Nd$_{3}$IrO$_{7}$ (space group Pm) / r2SCAN / mean Nd Bader volume 16.4 Å³ / mean Ir Bader volume 11.5 Å³ / mean O Bader volume 13.5 Å³
Ba$_{3}$Hf$_{2}$O$_{7}$ (space group I4/mmm), barium on the hafnium site (BaHf) / r²SCAN with HSE06 band edges / trap level E$_{t}$ − E$_{v}$ (0/2-) 1.74 eV / trap depth E$_{c}$ − E$_{t}$ (0/2-) 3.45 eV
Ir$_{2}$Ni (space group P-3m1), uniaxial [11-20] strain of +2% / HSE06 (remark: without LO-TO splitting) / ω$_{max}$(Γ) 262 cm⁻¹
CrB-type NbB, under biaxial strain of +1.6% in the (001) plane, other dimensions fixed / SevenNet-0 (machine-learned potential) (remark: without LO-TO splitting) / ω$_{max}$(Γ) 561 cm⁻¹
Mg$_{2}$PtGe (space group P2$_{1}$/m) / r2SCAN / absorption cross section per particle volume (C$_{abs}$/V) for a small sphere immersed in water, 400 to 700 nm 18 μm²/μm³ / absorption cross section per particle volume (C$_{abs}$/V) for a small sphere immersed in water, 700 to 1350 nm 6.7 μm²/μm³
Ag$_{3}$Au$_{4}$Ga$_{4}$ (space group P-1) / r2SCAN / 4p orbital population per Ga atom (occupied states) 2.3 / centre of gravity of the occupied Ga 4p states with respect to the Fermi energy -4.22 eV
KCdInBr$_{6}$ (space group P-31c) / r²SCAN+rVV10 / mean K Bader volume 22.0 Å³ / mean Cd Bader volume 17.0 Å³ / mean In Bader volume 15.2 Å³ / mean Br Bader volume 39.7 Å³
Janus SnSeS (space group P3m1) / r²SCAN+rVV10 / hull distance 14 meV atom⁻¹ / cohesion energy 3.55 eV atom⁻¹ / D$_{calc}$ 5.15 g/cm^3 / heat of formation with spin-orbit effects included -0.463 eV atom⁻¹
Pr$_{2}$ZrS$_{5}$ (space group Pnma), T/K = 300 / r2SCAN / lattice thermal conductivity along the a axis within a single 100 nm grain 1.5 W/mK / phonon thermal conductivity in the b direction inside one 100 nm grain 2.4 W/mK / lattice thermal conductivity along the c axis within a single 100 nm grain 1.9 W/mK
Y4Ge3 (space group I-43d) / r2SCAN / plasma energy ħω_p 0.62 eV / rms band velocity at the Fermi level 2.98 ×10⁵ m/s / λ × ρ$_{0}$ 527 ×10⁻¹⁶ Ω m²
Rb$_{3}$Mo$_{2}$Cl$_{9}$ (space group P6$_{3}$/mmc) / r²SCAN+U+rVV10 / hull distance 0.0 meV atom⁻¹ / D$_{calc}$ 3.34 g/cm^3
Hf$_{3}$Ni$_{2}$PtZn$_{3}$ (space group P-62m) / r2SCAN / average volume per atom 15.7 Å³/atom
BaIn$_{3}$Ge$_{2}$ (space group C2/m) / r2SCAN / electric field gradient V$_{zz}$ at Ba 3.55 ×10²¹ V/m² / η$_{Q}$(Ba) 0.86 / Ba quadrupolar coupling constant C$_{Q}$ (absolute value) 20.3 MHz / highest Ba NQR frequency 11.3 MHz
BaSr$_{2}$Pd (space group Cmcm) / r²SCAN+rVV10 / electric field gradient V$_{zz}$ at Ba 4.15 ×10²¹ V/m² / η$_{Q}$(Ba) 0.81 / Ba quadrupolar coupling constant C$_{Q}$ (absolute value) 23.7 MHz / highest Ba NQR frequency 13.1 MHz / electric field gradient V$_{zz}$ at Sr 2.34 ×10²¹ V/m² / η$_{Q}$(Sr) 0.32
Hf$_{3}$ZnAl$_{3}$ (space group C2/m) / r2SCAN / absorption cross section per particle volume (C$_{abs}$/V) for a small sphere immersed in water, 400 to 700 nm 14 μm²/μm³ / absorption cross section per particle volume (C$_{abs}$/V) for a small sphere immersed in water, 700 to 1350 nm 5.9 μm²/μm³
MnRh$_{2}$Pt (space group P4/mmm) / r2SCAN / imaginary part of the dielectric constant due to interband transitions at 3 eV 18 / imaginary part of the dielectric constant due to interband transitions at 5 eV 5.3
cubic perovskite LaTiO$_{3}$, pressure: 16 GPa / SCAN / near-Fermi-level density of states (DOS, window half-width ≈ 0.2 eV) 0.369 states/eV per atom
NbPtIr4 (space group F-43m) / HSE06 / lowest optical phonon frequency at Γ (imaginary shown as negative) -100.9 cm⁻¹
RbHfF5 (space group Cmce), Al on Hf's site / HSE06 / trap level E$_{t}$ − E$_{v}$ (0/-) 1.61 eV / trap depth E$_{c}$ − E$_{t}$ (0/-) 7.51 eV
RuNiBi2O6 (space group P2_1/c, monoclinic) / r2SCAN / mean Ni spin magnetic moment including the spin polarization it induces 1.85 μB / mean Ru spin magnetic moment including the spin polarization it induces 1.84 μB
Ga$_{3}$AlN$_{3}$As (space group Pm) / vdW-DF-cx / near-Fermi-level density of states (DOS, window half-width ≈ 0.2 eV) 0.051 states/eV per atom
CaY$_{2}$Te$_{4}$ (space group Imma) / HSE06 / theoretical direct gap E$_{g}$^dir 1.19 eV / theoretical band gap including spin-orbit coupling 0.89 eV / theoretical lowest direct bandgap including spin-orbit interaction 0.89 eV
CuAuTeSe$_{3}$ (space group P2$_{1}$/m) / r2SCAN / N_3d(E$_{F}$) of Cu in states/(eV·Cu atom) 0.015 / N_5d(E$_{F}$) of Au in states/(eV·Au atom) 0.009 / N_5s(E$_{F}$) of Te in states/(eV·Te atom) 0.00 / N_5p(E$_{F}$) of Te in states/(eV·Te atom) 0.029 / N_4p(E$_{F}$) of Se in states/(eV·Se atom) 0.015
MgAgAuAl (space group F-43m) / r2SCAN / absorption cross section per particle volume (C$_{abs}$/V) for a small sphere immersed in water, 400 to 700 nm 9.2 μm²/μm³ / absorption cross section per particle volume (C$_{abs}$/V) for a small sphere immersed in water, 700 to 1350 nm 6.1 μm²/μm³